Formula  Space group  Method  Result
Al3 Pt4 Sc1  R-3m, #166  r²SCAN  Sc 3d contribution to N(EF) in states per eV per Sc atom 0.55; Pt 5d contribution to N(EF) in states per eV per Pt atom 0.13; Al 3p contribution to N(EF) in states per eV per Al atom 0.17
Sr5Mg4Zn  P4/mmm  r²SCAN  Sr 4d contribution to N(EF) in states per eV per Sr atom 0.98; Zn 3d contribution to N(EF) in states per eV per Zn atom 0.005
Au4 Ge2 Sc3 Si2  Immm, #71  r²SCAN  Sc 3d contribution to N(EF) in states per eV per Sc atom 0.44; Au 5d contribution to N(EF) in states per eV per Au atom 0.063; Ge 4s contribution to N(EF) in states per eV per Ge atom 0.008; Ge 4p contribution to N(EF) in states per eV per Ge atom 0.071; Si 3p contribution to N(EF) in states per eV per Si atom 0.18
Al1 La1 Pd4  Cmmm, #65  r²SCAN  La 5d contribution to N(EF) in states per eV per La atom 0.39; La 4f contribution to N(EF) in states per eV per La atom 0.046; Pd 4d contribution to N(EF) in states per eV per Pd atom 0.12; Al 3p contribution to N(EF) in states per eV per Al atom 0.40